Calculated properties

HISS run on GeNi3Si2Ti3, (10-10)-oriented film, about 10 Å thick (on the ordered crystal's own axes), with Sn for the outermost Si finished: work function φ = 4.02 eV
r2SCAN run on Ag2O6PdTl2 (space group C2/m, monoclinic) finished: electron effective mass me* at 16° to [101] = 0.41 mₑ, electron effective mass along b = 0.48 mₑ, electron effective mass me* at 19° to [10−1] = 0.74 mₑ
PBE0 run on ZnTe (space group Pnma), at 1 GPa finished: computed minimum vertical band gap = 3.107 eV; vs lab value: ZnTe (F-43m) at ambient pressure: band gap = 2.26 eV (bulk)
r2SCAN run on Bi4CaMg5 (space group P-3m1, trigonal) finished: B0 = 40 GPa
r²SCAN+SOC run on Cu2TeBr6 (space group R-3) finished: valence-band spin splitting = 0.00 meV, spin-splitting parameter α of the valence band = 0.00 eV Å, energy separation of the spin-split conduction bands = 0.00 meV, linear spin-splitting coefficient of the conduction band = 0.00 eV Å
r2SCAN run on BrClCs2F8 (space group Immm, orthorhombic) finished: distance to the convex hull = 23 meV/atom, cohesive energy (E_coh) = 2.57 eV/atom, theoretical density = 3.86 g/cc
PBEsol run on B6V5 (space group Cmmm, orthorhombic), +2.4% biaxial strain in the (001) plane, other dimensions held finished: electronic density of states near the Fermi level (within about 0.4 eV) = 0.400 states/eV per atom, elastic strain energy = 21.78 meV/atom, average in-plane stress (σxx + σyy)/2 (tensile > 0) = 16.25 GPa
r²SCAN+rVV10 run on As2BaSb2Sr (space group Pm, monoclinic) finished: Drude plasma energy ħΩ_p = 2.76 eV, rms band velocity at the Fermi level = 5.56 ×10⁵ m/s, ρ0 × λ = 40.5 ×10⁻¹⁶ Ω m², minimum plasma frequency = 1.06 eV, ωp,max = 3.93 eV, resistivity–mean free path product along the best axis = 24.1 ×10⁻¹⁶ Ω m²
r2SCAN run on Fe2CoPt4Cu (space group P4mm), (102) surface finished: surface energy = 2.05 J/m^2
r²SCAN+D4 run on AgAlCdTe3 (space group Cm, monoclinic), (010) facet, 8.9 Å film finished: surface energy = 0.35 J/m^2
r2SCAN run on AlAu6Mg8 (space group R-3, rhombohedral) finished: ε2^inter(3 eV) = 11, ε2^inter(5 eV) = 4.0
r2SCAN run on Cd(SH)Cl (space group Pmn21) finished: zz component of the S electric-field-gradient tensor in its principal axis system = 12.0 ×10²¹ V/m², S quadrupolar asymmetry parameter ηQ = 0.30, absolute value of the nuclear quadrupole coupling constant of sulfur = 20.1 MHz, S NQR frequency ν_NQR (highest line) = 10.2 MHz, zz component of the Cl electric-field-gradient tensor in its principal axis system = -8.13 ×10²¹ V/m², Cl quadrupolar asymmetry parameter ηQ = 0.42